Computed values

BaHo2NiO5 (space group Immm, No. 71) by r²SCAN → mean-field ordering temperature excluding 4f moments 276 K, Curie–Weiss temperature excluding 4f moments -260 K, energy span of the magnon dispersion 78 meV, max. magnon speed 45 km s⁻¹